DFT results

crystal & space group & theory & result \\
\hline
orthorhombic Nb$_{2}$B$_{3}$(010) slab & Cmcm & r²SCAN & γ$_{surf}$ 3.1 J m⁻² \\
AlGaN (Al content 18.75%)/InAlN (In content 25%) (substrate: GaN(0001)) & - & HSE06 + spin-orbit coupling & theoretical band gap of the first layer 3.57 eV; theoretical band gap of the second layer 3.57 eV \\